ScPoBr (space group Pmmn), sheet, 2 layers by r2SCAN+D3(BJ)-ATM => energy of cleavage 0.20 J m⁻²
RbNa₂BO₃ (space group No. 59), interstitial oxygen (Oᵢ) by r2SCAN with HSE06 band edges (remark: further charges may be stable) => (0/-1) thermodynamic transition level above the valence band edge 2.30 eV, (0/-1) thermodynamic transition level below the conduction band edge 2.55 eV, (-1/-2) thermodynamic transition level above the valence band edge 3.33 eV, (-1/-2) thermodynamic transition level below the conduction band edge 1.52 eV
delafossite CuGaO2 (space group R-3m) by RPA@r2SCAN => ΔHf -1.58 eV atom⁻¹
ordered Zn₀.₂Hg₀.₈Te (space group No. 160) by PET-MAD-S 1.6 (machine-learned potential) => mean atomic volume 34.1 Å3/atom